r2SCAN+D3(BJ) run on LaNbO₄ (I4₁/amd, No. 141) finished: unit cell volume (Z = 4) = 393.1 Å³
PET-OMAD-S (machine-learned potential) run on PdAu4 (I4/m) finished: cell volume V = 163.8 Å³, number of atoms in the cell = 10, volume per atom = 16.38 Å³
r2SCAN meta-GGA run on CaSb₂O₄ (P4₂/mbc, No. 135) finished: volume of the unit cell (Z = 4) = 524.4 Å³
HSE06+D3 run on As₂SO₂ (C2, No. 5) finished: cell volume V (10 atoms) = 203.1 Å³
r2SCAN meta-GGA run on CaAgNi₄ (I4̄m2, No. 119) finished: unit cell volume (12 atoms) = 165.2 Å³, volume per atom = 13.77 Å³
SOGGA run on AuPbAs (P2₁3, No. 198) finished: conventional cell volume = 274.1 Å³, number of atoms in the cell = 12
r2SCAN+U run on SrY₂NiO₅ (Pnma, No. 62) finished: unit cell volume = 486.0 Å³, number of formula units Z = 4
r2SCAN+U run on Ra4Mo3O10 (Immm) finished: conventional cell volume (Z = 2) = 519.5 Å³
PET-OMat-S (machine-learned potential) run on MgZnIn₄O₈ (F4̄3m, No. 216) finished: unit-cell volume = 742.4 Å³, number of formula units Z = 4
PET-OMat-S (machine-learned potential) run on NiAgCu2 (P-3m1) finished: unit cell volume = 52.53 Å³, number of formula units Z = 1, volume per atom = 13.13 Å³
r2SCAN meta-GGA run on HfFe₆Sn₆ (P6/mmm, No. 191) finished: unit cell volume = 221.5 Å³, number of atoms in the cell = 13
r2SCAN-L run on Ti4IrAu (P4/mmm) finished: volume of the unit cell (6 atoms) = 97.86 Å³